{"compound": "orthorhombic Hf3CN2", "space_group": "Immm", "method": "r²SCAN", "color coordinate L*": 86, "CIELAB a*": -1, "CIELAB b*": 52, "metric chroma C*_ab": 52}
{"compound": "SrCu4Zn4", "space_group": "I4/m", "method": "r²SCAN", "color coordinate L*": 87, "CIELAB a*": -1, "CIELAB b*": 10, "metric chroma C*_ab": 10}
{"compound": "trigonal ScAgAu2Al2", "space_group": "P-3m1", "method": "r²SCAN", "color coordinate L*": 80, "CIELAB a*": 0.00, "CIELAB b*": 6, "metric chroma C*_ab": 6}
{"compound": "hexagonal Ca7Mg6Si14", "space_group": "P6/mmm", "method": "r²SCAN", "color coordinate L*": 72, "CIELAB a*": 1, "CIELAB b*": -7, "metric chroma C*_ab": 7}
{"compound": "NbRh2Ir", "space_group": "P4/mmm", "method": "r²SCAN", "color coordinate L*": 84, "CIELAB a*": 1, "CIELAB b*": -3, "metric chroma C*_ab": 3}
{"compound": "rhombohedral SrPdPtSn", "space_group": "R3m", "method": "r²SCAN", "color coordinate L*": 77, "CIELAB a*": 1, "CIELAB b*": 14, "metric chroma C*_ab": 14}
{"compound": "CaMgAl", "space_group": "Pmmn", "method": "r²SCAN", "color coordinate L*": 86, "CIELAB a*": 1, "CIELAB b*": 13, "metric chroma C*_ab": 13}
{"compound": "AgTiS2", "space_group": "R-3m", "method": "r²SCAN", "color coordinate L*": 59, "CIELAB a*": 4, "CIELAB b*": 6, "metric chroma C*_ab": 7}
{"compound": "rhombohedral Hf3Cu2Al7", "space_group": "R-3m", "method": "r²SCAN", "color coordinate L*": 81, "CIELAB a*": -1, "CIELAB b*": 2, "metric chroma C*_ab": 2}
{"compound": "MgAu2Al", "space_group": "P4/mmm", "method": "r²SCAN", "color coordinate L*": 93, "CIELAB a*": -1, "CIELAB b*": -1, "metric chroma C*_ab": 2}
{"compound": "trigonal CuSnAs", "space_group": "P3m1", "method": "r²SCAN", "color coordinate L*": 84, "CIELAB a*": 1, "CIELAB b*": 1, "metric chroma C*_ab": 1}
{"compound": "cubic CuAgAuAl", "space_group": "F-43m", "method": "r²SCAN", "color coordinate L*": 84, "CIELAB a*": 26, "CIELAB b*": 23, "metric chroma C*_ab": 35}
{"compound": "orthorhombic CaAl", "space_group": "Cmcm", "method": "r²SCAN", "color coordinate L*": 81, "CIELAB a*": 0.00, "CIELAB b*": 4, "metric chroma C*_ab": 4}
{"compound": "rhombohedral Y2NiZn16", "space_group": "R3m", "method": "r²SCAN", "color coordinate L*": 79, "CIELAB a*": 2, "CIELAB b*": -4, "metric chroma C*_ab": 5}
{"compound": "orthorhombic Pd2Au5Ga", "space_group": "Pbam", "method": "r²SCAN", "color coordinate L*": 80, "CIELAB a*": 1, "CIELAB b*": 6, "metric chroma C*_ab": 6}
{"compound": "tetragonal Y2Ir3CuGe4", "space_group": "P-4m2", "method": "r²SCAN", "color coordinate L*": 75, "CIELAB a*": 5, "CIELAB b*": 11, "metric chroma C*_ab": 12}
{"compound": "tetragonal Ti2VZnN", "space_group": "P4/mmm", "method": "r²SCAN", "color coordinate L*": 80, "CIELAB a*": -6, "CIELAB b*": 3, "metric chroma C*_ab": 7}
{"compound": "hexagonal Ti4AuSnC2", "space_group": "P-6m2", "method": "r²SCAN", "color coordinate L*": 76, "CIELAB a*": 1, "CIELAB b*": 4, "metric chroma C*_ab": 4}
{"compound": "V4FeRu3", "space_group": "Pmmm", "method": "r²SCAN", "color coordinate L*": 80, "CIELAB a*": 0.00, "CIELAB b*": -5, "metric chroma C*_ab": 5}
{"compound": "tetragonal YbCrMnP2", "space_group": "I-4m2", "method": "r²SCAN", "color coordinate L*": 71, "CIELAB a*": -1, "CIELAB b*": 2, "metric chroma C*_ab": 2}
{"compound": "tetragonal LaPt2InSi", "space_group": "P4/nmm", "method": "r²SCAN", "color coordinate L*": 73, "CIELAB a*": 1, "CIELAB b*": 6, "metric chroma C*_ab": 6}
{"compound": "tetragonal LaMnCuSi2", "space_group": "I-4m2", "method": "r²SCAN", "color coordinate L*": 75, "CIELAB a*": -1, "CIELAB b*": 1, "metric chroma C*_ab": 2}
{"compound": "rhombohedral Ba2Sr3Al9", "space_group": "R-3m", "method": "r²SCAN", "color coordinate L*": 79, "CIELAB a*": -2, "CIELAB b*": -2, "metric chroma C*_ab": 3}
{"compound": "rhombohedral NiCu4", "space_group": "R-3m", "method": "r²SCAN", "color coordinate L*": 85, "CIELAB a*": 0.00, "CIELAB b*": 6, "metric chroma C*_ab": 6}
{"compound": "orthorhombic LaPtZn3", "space_group": "Cmcm", "method": "r²SCAN", "color coordinate L*": 82, "CIELAB a*": 0.00, "CIELAB b*": 8, "metric chroma C*_ab": 8}
{"compound": "hexagonal MgAgP", "space_group": "P6_3/mmc", "method": "r²SCAN", "color coordinate L*": 75, "CIELAB a*": -3, "CIELAB b*": 0.00, "metric chroma C*_ab": 3}
{"compound": "hexagonal LaNiP", "space_group": "P6_3/mmc", "method": "r²SCAN", "color coordinate L*": 71, "CIELAB a*": 0.00, "CIELAB b*": 1, "metric chroma C*_ab": 1}
{"compound": "SrPdAu", "space_group": "C2/m", "method": "r²SCAN", "color coordinate L*": 73, "CIELAB a*": 0.00, "CIELAB b*": 3, "metric chroma C*_ab": 3}
{"compound": "monoclinic Sr2SbO2Se2", "space_group": "C2/m", "method": "r²SCAN", "color coordinate L*": 58, "CIELAB a*": -4, "CIELAB b*": 3, "metric chroma C*_ab": 5}
{"compound": "rhombohedral Cs4K3BaCl8", "space_group": "R-3m", "method": "r2SCAN+rVV10", "color coordinate L*": 19, "CIELAB a*": -1, "CIELAB b*": -7, "metric chroma C*_ab": 7}
{"compound": "YPb3", "space_group": "Pm-3m", "method": "r²SCAN", "color coordinate L*": 87, "CIELAB a*": 1, "CIELAB b*": 2, "metric chroma C*_ab": 3}
{"compound": "orthorhombic BaPtCuAl5", "space_group": "Imm2", "method": "r²SCAN", "color coordinate L*": 80, "CIELAB a*": 0.00, "CIELAB b*": -2, "metric chroma C*_ab": 2}